[SCAN+rVV10] Mg₂CdZnS₄ in #156, P3m1 atomic arrangement with 30% mixed pairs (remark: doubtful: it includes the strain energy of another functional's geometry): E − E(P3m1 order, 20% unlike pairs) = 1.537 meV/atom